First-principles data

BaAg<sub>2</sub>SiTe<sub>4</sub> (No. 23) was studied in r2SCAN+rVV10, where its bulk-to-shear modulus ratio equals 2.47, its longitudinal sound velocity equals 2.88 km s⁻¹, its sound velocity v<sub>T</sub> (shear mode) equals 1.48 km s⁻¹, its Debye-averaged speed of sound equals 1.65 km s⁻¹, its Debye characteristic temperature equals 156 K and its glass limit of κ<sub>lat</sub> equals 0.33 W/m-K.

FeNi9Al2 (P4/mmm) was studied in r2SCAN (remark: metallic, and in good metals electrons carry most of the heat), where its bulk-to-shear modulus ratio equals 1.92, its longitudinal sound velocity equals 6.55 km s⁻¹, its sound velocity v<sub>T</sub> (shear mode) equals 3.63 km s⁻¹, its Debye-averaged speed of sound equals 4.04 km s⁻¹, its Debye characteristic temperature equals 543 K and its glass limit of κ<sub>lat</sub> equals 1.6 W/m-K.

Within r2SCAN, CaAg<sub>4</sub>P<sub>2</sub> (No. 65) (remark: metallic, and in good metals electrons carry most of the heat) is found to have a bulk-to-shear modulus ratio of 3.02, a longitudinal sound velocity of 4.25 km s⁻¹, a sound velocity v<sub>T</sub> (shear mode) of 2.04 km s⁻¹, a Debye-averaged speed of sound of 2.29 km s⁻¹, a Debye characteristic temperature of 259 K and a glass limit of κ<sub>lat</sub> of 0.67 W/m-K.

When RbF (Fm-3m) is measured, the Debye temperature is 224 K (from elastic constants). When RbF (rock salt, Fm-3m) is measured, the longitudinal speed of sound is 3.416 km/s (295 K, Hill average of single-crystal constants, ultrasonic pulse) and the transverse speed of sound is 1.828 km/s (295 K, Hill average of single-crystal constants, ultrasonic pulse). Within r2SCAN, RbF (rubidium fluoride) (No. 221) is found to have a bulk-to-shear modulus ratio of 2.10, a longitudinal sound velocity of 3.68 km s⁻¹, a sound velocity v<sub>T</sub> (shear mode) of 1.98 km s⁻¹, a Debye-averaged speed of sound of 2.21 km s⁻¹, a Debye characteristic temperature of 246 K and a glass limit of κ<sub>lat</sub> of 0.59 W/m-K.

Within r2SCAN, FeZn (No. 123) (remark: metallic, and in good metals electrons carry most of the heat) is found to have a bulk-to-shear modulus ratio of 2.50, a longitudinal sound velocity of 5.15 km s⁻¹, a sound velocity v<sub>T</sub> (shear mode) of 2.63 km s⁻¹, a Debye-averaged speed of sound of 2.95 km s⁻¹, a Debye characteristic temperature of 378 K and a glass limit of κ<sub>lat</sub> of 1.1 W/m-K.

Within r2SCAN+rVV10, GaGe<sub>2</sub>Sb (No. 122) is found to have a bulk-to-shear modulus ratio of 1.50, a longitudinal sound velocity of 4.57 km s⁻¹, a sound velocity v<sub>T</sub> (shear mode) of 2.71 km s⁻¹, a Debye-averaged speed of sound of 3.01 km s⁻¹, a Debye characteristic temperature of 303 K and a glass limit of κ<sub>lat</sub> of 0.64 W/m-K.

Ca<sub>6</sub>AlSb<sub>2</sub> (No. 189) was studied in r2SCAN+rVV10 (remark: metallic, and in good metals electrons carry most of the heat), where its bulk-to-shear modulus ratio equals 1.84, its longitudinal sound velocity equals 4.59 km s⁻¹, its sound velocity v<sub>T</sub> (shear mode) equals 2.58 km s⁻¹, its Debye-averaged speed of sound equals 2.87 km s⁻¹, its Debye characteristic temperature equals 271 K and its glass limit of κ<sub>lat</sub> equals 0.55 W/m-K.

Within r2SCAN, ScIn<sub>2</sub>CrS<sub>6</sub> (No. 146) is found to have a bulk-to-shear modulus ratio of 2.21, a longitudinal sound velocity of 5.79 km s⁻¹, a sound velocity v<sub>T</sub> (shear mode) of 3.08 km s⁻¹, a Debye-averaged speed of sound of 3.44 km s⁻¹, a Debye characteristic temperature of 373 K and a glass limit of κ<sub>lat</sub> of 0.88 W/m-K.

RhGaGe (No. 46) was studied in r2SCAN (remark: metallic, and in good metals electrons carry most of the heat), where its bulk-to-shear modulus ratio equals 2.65, its longitudinal sound velocity equals 5.03 km s⁻¹, its sound velocity v<sub>T</sub> (shear mode) equals 2.52 km s⁻¹, its Debye-averaged speed of sound equals 2.82 km s⁻¹, its Debye characteristic temperature equals 336 K and its glass limit of κ<sub>lat</sub> equals 0.90 W/m-K.

Within r2SCAN, Cr<sub>3</sub>PtB<sub>3</sub> (No. 63) (remark: metallic, and in good metals electrons carry most of the heat) is found to have a bulk-to-shear modulus ratio of 1.34, a longitudinal sound velocity of 6.30 km s⁻¹, a sound velocity v<sub>T</sub> (shear mode) of 3.85 km s⁻¹, a Debye-averaged speed of sound of 4.25 km s⁻¹, a Debye characteristic temperature of 583 K and a glass limit of κ<sub>lat</sub> of 1.7 W/m-K.

Within r2SCAN, Ca4Pt2Cu (R-3m) (remark: metallic, and in good metals electrons carry most of the heat) is found to have a bulk-to-shear modulus ratio of 2.30, a longitudinal sound velocity of 3.74 km s⁻¹, a sound velocity v<sub>T</sub> (shear mode) of 1.96 km s⁻¹, a Debye-averaged speed of sound of 2.19 km s⁻¹, a Debye characteristic temperature of 226 K and a glass limit of κ<sub>lat</sub> of 0.51 W/m-K.

Within r2SCAN, La<sub>2</sub>NiPtSi<sub>4</sub> (No. 38) (remark: metallic, and in good metals electrons carry most of the heat) is found to have a bulk-to-shear modulus ratio of 1.87, a longitudinal sound velocity of 5.24 km s⁻¹, a sound velocity v<sub>T</sub> (shear mode) of 2.93 km s⁻¹, a Debye-averaged speed of sound of 3.26 km s⁻¹, a Debye characteristic temperature of 364 K and a glass limit of κ<sub>lat</sub> of 0.87 W/m-K.

LiZnPS<sub>4</sub> (lithium zinc thiophosphate) (No. 82) was studied in r2SCAN, where its bulk-to-shear modulus ratio equals 2.00, its longitudinal sound velocity equals 4.68 km s⁻¹, its sound velocity v<sub>T</sub> (shear mode) equals 2.56 km s⁻¹, its Debye-averaged speed of sound equals 2.86 km s⁻¹, its Debye characteristic temperature equals 307 K and its glass limit of κ<sub>lat</sub> equals 0.71 W/m-K.

Within r2SCAN, Sr<sub>3</sub>Ag<sub>2</sub>O<sub>5</sub> (No. 71) is found to have a bulk-to-shear modulus ratio of 1.97, a longitudinal sound velocity of 5.27 km s⁻¹, a sound velocity v<sub>T</sub> (shear mode) of 2.90 km s⁻¹, a Debye-averaged speed of sound of 3.23 km s⁻¹, a Debye characteristic temperature of 387 K and a glass limit of κ<sub>lat</sub> of 1.0 W/m-K.

SnAs<sub>3</sub> (No. 166) was studied in r2SCAN (remark: metallic, and in good metals electrons carry most of the heat), where its bulk-to-shear modulus ratio equals 1.77, its longitudinal sound velocity equals 3.61 km s⁻¹, its sound velocity v<sub>T</sub> (shear mode) equals 2.05 km s⁻¹, its Debye-averaged speed of sound equals 2.28 km s⁻¹, its Debye characteristic temperature equals 234 K and its glass limit of κ<sub>lat</sub> equals 0.51 W/m-K.

Sr<sub>3</sub>DyRhO<sub>6</sub> (No. 167) was studied in r2SCAN, where its bulk-to-shear modulus ratio equals 1.81, its longitudinal sound velocity equals 5.58 km s⁻¹, its sound velocity v<sub>T</sub> (shear mode) equals 3.15 km s⁻¹, its Debye-averaged speed of sound equals 3.50 km s⁻¹, its Debye characteristic temperature equals 430 K and its glass limit of κ<sub>lat</sub> equals 1.1 W/m-K.

Within r2SCAN+U, Pb2MnV2O8(OH) (P21/m) is found to have a bulk-to-shear modulus ratio of 2.28, a longitudinal sound velocity of 4.27 km s⁻¹, a sound velocity v<sub>T</sub> (shear mode) of 2.25 km s⁻¹, a Debye-averaged speed of sound of 2.51 km s⁻¹, a Debye characteristic temperature of 318 K and a glass limit of κ<sub>lat</sub> of 0.88 W/m-K.

Within r2SCAN, MnFe6Ga6 (Immm) (remark: metallic, and in good metals electrons carry most of the heat) is found to have a bulk-to-shear modulus ratio of 1.91, a longitudinal sound velocity of 5.46 km s⁻¹, a sound velocity v<sub>T</sub> (shear mode) of 3.04 km s⁻¹, a Debye-averaged speed of sound of 3.38 km s⁻¹, a Debye characteristic temperature of 421 K and a glass limit of κ<sub>lat</sub> of 1.1 W/m-K.

BaIr<sub>2</sub>Ga<sub>3</sub> (No. 63) was studied in r2SCAN (remark: metallic, and in good metals electrons carry most of the heat), where its bulk-to-shear modulus ratio equals 2.19, its longitudinal sound velocity equals 4.19 km s⁻¹, its sound velocity v<sub>T</sub> (shear mode) equals 2.23 km s⁻¹, its Debye-averaged speed of sound equals 2.50 km s⁻¹, its Debye characteristic temperature equals 276 K and its glass limit of κ<sub>lat</sub> equals 0.66 W/m-K.

Within r2SCAN, Cu4AgZn8 (I4/mmm) (remark: metallic, and in good metals electrons carry most of the heat) is found to have a bulk-to-shear modulus ratio of 2.10, a longitudinal sound velocity of 4.66 km s⁻¹, a sound velocity v<sub>T</sub> (shear mode) of 2.52 km s⁻¹, a Debye-averaged speed of sound of 2.81 km s⁻¹, a Debye characteristic temperature of 350 K and a glass limit of κ<sub>lat</sub> of 0.94 W/m-K.

V<sub>12</sub>ZnSn<sub>3</sub> (No. 47) was studied in r2SCAN (remark: metallic, and in good metals electrons carry most of the heat), where its bulk-to-shear modulus ratio equals 1.71, its longitudinal sound velocity equals 5.53 km s⁻¹, its sound velocity v<sub>T</sub> (shear mode) equals 3.17 km s⁻¹, its Debye-averaged speed of sound equals 3.52 km s⁻¹, its Debye characteristic temperature equals 422 K and its glass limit of κ<sub>lat</sub> equals 1.1 W/m-K.

Within r2SCAN+rVV10, La<sub>3</sub>GeBi (No. 63) (remark: metallic, and in good metals electrons carry most of the heat) is found to have a bulk-to-shear modulus ratio of 1.66, a longitudinal sound velocity of 3.45 km s⁻¹, a sound velocity v<sub>T</sub> (shear mode) of 1.99 km s⁻¹, a Debye-averaged speed of sound of 2.21 km s⁻¹, a Debye characteristic temperature of 205 K and a glass limit of κ<sub>lat</sub> of 0.40 W/m-K.

Within r2SCAN, Zr<sub>6</sub>MnGa<sub>2</sub> (No. 189) (remark: metallic, and in good metals electrons carry most of the heat) is found to have a bulk-to-shear modulus ratio of 2.37, a longitudinal sound velocity of 4.77 km s⁻¹, a sound velocity v<sub>T</sub> (shear mode) of 2.48 km s⁻¹, a Debye-averaged speed of sound of 2.78 km s⁻¹, a Debye characteristic temperature of 303 K and a glass limit of κ<sub>lat</sub> of 0.73 W/m-K.

NH<sub>4</sub>VO(PO<sub>4</sub>)·H<sub>2</sub>O (No. 4) was studied in r2SCAN+U+rVV10, where its bulk-to-shear modulus ratio equals 1.54, its longitudinal sound velocity equals 4.04 km s⁻¹, its sound velocity v<sub>T</sub> (shear mode) equals 2.38 km s⁻¹, its Debye-averaged speed of sound equals 2.64 km s⁻¹, its Debye characteristic temperature equals 378 K and its glass limit of κ<sub>lat</sub> equals 1.1 W/m-K.